Calculated properties

TiMoSiC in P63mc (on the lattice of TiMoAlC) was studied in GGA-PBEsol, where its electron-phonon resistivity at 300 K equals 35.4 μΩ cm.